Simulation summary

reidite (ZrSiO4) by r2SCAN + spin-orbit coupling -> r2SCAN gap with SOC 4.74 eV [lab value: ZrSiO4 (phase not stated): band gap = 6.5 eV (approximate)]
sodium lithium indium fluoride Na2LiInF6 in No. 14 by r2SCAN + spin-orbit coupling -> r2SCAN gap with SOC 6.32 eV
Li2MgI2Br2 in No. 65 by r2SCAN + spin-orbit coupling -> r2SCAN gap with SOC 3.96 eV
CsK2SbF6 in R3 by r2SCAN + spin-orbit coupling -> r2SCAN gap with SOC 4.92 eV
C6I2F4 in No. 14 by r2SCAN + spin-orbit coupling -> r2SCAN gap with SOC 3.20 eV
potassium sodium aluminum hydride KNaAl2H8 in No. 166 by r2SCAN + spin-orbit coupling -> r2SCAN gap with SOC 5.36 eV
potassium sodalite (K4Al3Si3O12Cl) by r2SCAN + spin-orbit coupling -> r2SCAN gap with SOC 5.20 eV
NASICON-type AgTi2(PO4)3 by r2SCAN + spin-orbit coupling -> r2SCAN gap with SOC 2.25 eV
CsPbI2Cl in No. 123 by r2SCAN + spin-orbit coupling -> r2SCAN gap with SOC 0.52 eV
Rb2Au2SeS in No. 38 by r2SCAN + spin-orbit coupling -> r2SCAN gap with SOC 2.12 eV
SO2F2 in No. 92 by r2SCAN + spin-orbit coupling -> r2SCAN gap with SOC 7.02 eV
KNb3O6(SeO3)2 in No. 57 by r2SCAN + spin-orbit coupling -> r2SCAN gap with SOC 2.86 eV
LaZnB5O10 in P21/c by r2SCAN + spin-orbit coupling -> r2SCAN gap with SOC 5.54 eV
lithium silver technetium oxide LiAgTc2O8 in No. 164 by r2SCAN + spin-orbit coupling -> r2SCAN gap with SOC 2.38 eV
Pd(AsF6)2 in P-1 by r2SCAN + spin-orbit coupling -> r2SCAN gap with SOC 0.97 eV
C11H14ClNO2 in P21 by r2SCAN + spin-orbit coupling -> r2SCAN gap with SOC 4.32 eV
WMoTe2Se2 in P3m1 by r2SCAN + spin-orbit coupling -> r2SCAN gap with SOC 0.16 eV
calcium tin fluoride CaSnF6 in No. 225 by r2SCAN + spin-orbit coupling -> r2SCAN gap with SOC 6.66 eV
CdHCl in No. 14 by r2SCAN + spin-orbit coupling -> r2SCAN gap with SOC 2.07 eV
C6H12N2O4Pd in P-1 by r2SCAN + spin-orbit coupling -> r2SCAN gap with SOC 3.25 eV
cesium rubidium aluminum arsenide Cs2RbAlAs2 in No. 72 by r2SCAN + spin-orbit coupling -> r2SCAN gap with SOC 0.97 eV
antiperovskite Mg3AsN in No. 221 by r2SCAN + spin-orbit coupling -> r2SCAN gap with SOC 2.01 eV
Ba3La3Ti4NbO18 in No. 160 by r2SCAN + spin-orbit coupling -> r2SCAN gap with SOC 2.93 eV